Computed values

1. YTiGe4 (space group Amm2): r2SCAN yttrium electric field gradient (Vzz) 2.26 ×10²¹ V/m², EFG asymmetry parameter η at the Y site 0.47, titanium electric field gradient (Vzz) -1.49 ×10²¹ V/m², EFG asymmetry parameter η at the Ti site 0.84, absolute value of the nuclear quadrupole coupling constant of titanium 8.88 MHz, Ti NQR frequency ν_NQR (highest line) 1.76 MHz
2. DyCo(CN)6 (space group P6_3/mmc): r2SCAN cobalt electric field gradient (Vzz) -0.171 ×10²¹ V/m², EFG asymmetry parameter η at the Co site 0.00, absolute value of the nuclear quadrupole coupling constant of cobalt 1.74 MHz, Co NQR frequency ν_NQR (highest line) 0.373 MHz, carbon electric field gradient (Vzz) -5.66 ×10²¹ V/m², EFG asymmetry parameter η at the C site 0.05
3. Ti3FePd2Al3 (space group P-62m): r2SCAN titanium electric field gradient (Vzz) -0.65 ×10²¹ V/m², EFG asymmetry parameter η at the Ti site 0.82, absolute value of the nuclear quadrupole coupling constant of titanium 3.88 MHz, Ti NQR frequency ν_NQR (highest line) 0.772 MHz, iron electric field gradient (Vzz) 1.65 ×10²¹ V/m², EFG asymmetry parameter η at the Fe site 0.00
4. Fr3AlH6 (space group Fm-3m): r2SCAN aluminum electric field gradient (Vzz) 0.00 ×10²¹ V/m², hydrogen electric field gradient (Vzz) 0.61 ×10²¹ V/m², EFG asymmetry parameter η at the H site 0.00, absolute value of the nuclear quadrupole coupling constant of hydrogen 0.042 MHz, H NQR frequency ν_NQR (highest line) 0.032 MHz
5. CaCoIn6 (space group P4/mmm): r2SCAN calcium electric field gradient (Vzz) 1.96 ×10²¹ V/m², EFG asymmetry parameter η at the Ca site 0.00, absolute value of the nuclear quadrupole coupling constant of calcium 1.93 MHz, Ca NQR frequency ν_NQR (highest line) 0.414 MHz, cobalt electric field gradient (Vzz) -1.62 ×10²¹ V/m², EFG asymmetry parameter η at the Co site 0.00
6. AlTi4Se8 (space group F-43m): r2SCAN aluminum electric field gradient (Vzz) -0.01 ×10²¹ V/m², titanium electric field gradient (Vzz) 1.91 ×10²¹ V/m², EFG asymmetry parameter η at the Ti site 0.02, absolute value of the nuclear quadrupole coupling constant of titanium 11.4 MHz, Ti NQR frequency ν_NQR (highest line) 2.45 MHz
7. HfZr2Bi3 (space group Cmcm): r2SCAN+rVV10 hafnium electric field gradient (Vzz) 6.69 ×10²¹ V/m², EFG asymmetry parameter η at the Hf site 0.17, absolute value of the nuclear quadrupole coupling constant of hafnium 545 MHz, Hf NQR frequency ν_NQR (highest line) 116 MHz, zirconium electric field gradient (Vzz) -2.80 ×10²¹ V/m², EFG asymmetry parameter η at the Zr site 0.39
8. ThCr2Si2-type SrRh2As2: r2SCAN arsenic electric field gradient (Vzz) -2.41 ×10²¹ V/m², EFG asymmetry parameter η at the As site 0.00, absolute value of the nuclear quadrupole coupling constant of arsenic 18.1 MHz, As NQR frequency ν_NQR (highest line) 9.07 MHz